Simulation summary

Calculations on NaRhTe2 [R-3m, No. 166] with HSE06 hybrid DFT yield a unit cell volume (hexagonal axes, 12 atoms) of 302.6 Å³.
With PET-OMAD-S (machine-learned potential), we obtain for IrAu [Pm-3m, No. 221] a unit cell volume (Z = 1) of 30.98 Å³.
Calculations on Ge2Ga2Te5 [P-3m1, No. 164] with rVV10 yield a cell volume V (9 atoms) of 256.9 Å³.
Calculations on Sr2GeO4 [Ama2, No. 40] with vdW-DF3-opt2 yield a unit-cell volume of 433.1 Å³ and a number of formula units Z of 4.
With r2SCAN meta-GGA, we obtain for BaLaCu4O8 [Cmmm, No. 65] a cell volume V (28 atoms) of 401.2 Å³.
With DFT (PBEsol), we obtain for HfRu2Si2 [I4/mmm, No. 139] a unit cell volume (10 atoms) of 151.7 Å³ and a volume per atom of 15.17 Å³.
With r2SCAN+U, we obtain for MgFe3O2(PO4)2 [P21/c, No. 14] a volume of the unit cell of 355.5 Å³ and a number of atoms in the cell of 32.
With DFT (PBE), we obtain for Li2TaIr4Al [P4/mmm, No. 123] a volume of the conventional unit cell of 110.2 Å³ and a number of atoms in the cell of 8.